Calculated properties

r2SCAN meta-GGA run on Cd2 Hg2 Mg1 Te5 (space group I-4m2, tetragonal) finished: conventional cell volume (20 atoms) = 700.8 Å³
PBE+D3 run on indium(II) telluride (InTe) (space group Fm-3m, cubic) finished: conventional cell volume (8 atoms) = 242.2 Å³
r2SCAN meta-GGA run on K2 Li1 O4 V1 (space group Cmc21, orthorhombic) finished: conventional cell volume (Z = 4) = 494.7 Å³, volume per atom = 15.46 Å³
PET-MAD-S 1.6 (machine-learned potential) run on Cd1 Mg3 Se4 (space group P-43m, cubic) finished: conventional cell volume (8 atoms) = 215.4 Å³, volume per atom = 26.92 Å³
r2SCAN meta-GGA run on In4Ga2SbAs5 (space group Pmm2) finished: conventional cell volume = 330.1 Å³, number of formula units Z = 1
r2SCAN meta-GGA run on As1 Fr4 Pd2 Sb1 (space group Amm2, orthorhombic) finished: conventional cell volume = 666.9 Å³, number of formula units Z = 2
DFT (PBEsol) run on C16 Nb8 Ti7 Y1 (space group P-1, triclinic) finished: conventional cell volume = 344.6 Å³, number of formula units Z = 1
PET-OMat-S (machine-learned potential) run on Co2 Ir3 Ni1 Y6 Zn3 (space group Imm2, orthorhombic) finished: conventional cell volume = 582.8 Å³, number of atoms in the cell = 30
HSE06 hybrid DFT run on Al1 Cu1 W1 (space group Imma, orthorhombic) finished: conventional cell volume (12 atoms) = 160.4 Å³
SG4 run on Hf3 Ta3 Ti2 (space group Immm, orthorhombic) finished: conventional cell volume (Z = 2) = 300.6 Å³
PBE+U run on F1 Fe1 Mo1 O4 (space group C2/c, monoclinic) finished: conventional cell volume = 440.2 Å³, number of formula units Z = 4
r2SCAN meta-GGA run on Al1 Ni1 Rh1 Y2 (space group Imm2, orthorhombic) finished: conventional cell volume (10 atoms) = 193.8 Å³
DFT-LDA run on Pd2 Pt1 Yb1 (space group P4/mmm, tetragonal) finished: conventional cell volume (4 atoms) = 61.62 Å³
PET-MAD-S 1.6 (machine-learned potential) run on As1 La3 S1 (space group P21/m, monoclinic) finished: conventional cell volume = 298.1 Å³, number of formula units Z = 2
r2SCAN+rVV10 run on S2 Se1 Sn3 (space group Cmcm, orthorhombic) finished: conventional cell volume (Z = 4) = 606.8 Å³
DFT (PBEsol) run on Ag1 Cu1 Li1 Ta1 Te4 (space group P222, orthorhombic) (remark: doubtful) finished: conventional cell volume = 238.2 Å³, number of formula units Z = 1